Calculated properties

## BiSbSeS3 in C2/m
r2SCAN+rVV10 results
energy of formation: -0.29 eV/atom

## ordered Mg₀.₅Zn₀.₅SiP₂ in #82
r2SCAN results
nearest neighbours (Si–P): 2.25 Å
nearest neighbours (Zn–P): 2.40 Å
nearest neighbours (Mg–P): 2.50 Å

## ordered Cd₀.₂Zn₀.₈Se₀.₈Te₀.₂ in #8
r2SCAN results
static permittivity: 10.0

## In2TeSe2 in I41md
r2SCAN+rVV10 results
percent change of axes for 1 percent of volume (a): 0.30
percent change of axes for 1 percent of volume (c): 0.41

## CaAg₂Cl₄ in #12, at the lattice parameters of Ag₂CaBr₄
DD-r2SCANH results
calculated band gap: 5.38 eV

## Pd₃Ca₄ in #15
r2SCAN results
resistivity times mean free path along worst axis: 33.1 ×10⁻¹⁶ Ω m²

## CuCd2GaSe4 in I-42m, (101) surface
r2SCAN results
surface energy: 0.42 J/m2

## magnesium tin nitride in #160
r2SCAN results
remark: without LO-TO splitting
top optical phonon: 682 cm-1